Computed values

Calculations on cubic PtAsS (space group No. 198) with r2SCAN yield a unit cell volume (12 atoms) of 214.6 Å³.

With r2SCAN, we obtain for Ta6HfRu (space group Pmmm) a unit cell volume (8 atoms) of 142.4 Å³.

With HSE06, we obtain for monoclinic Rb₂OsO₂F₄ (space group No. 12) (remark: doubtful: two programs disagree under PBEsol) a unit cell volume (Z = 2) of 309.9 Å³.

With HSE06, we obtain for orthorhombic TiNb₂Mo₃ (space group No. 65) a volume of the conventional unit cell of 194.2 Å³ and a number of formula units Z of 2.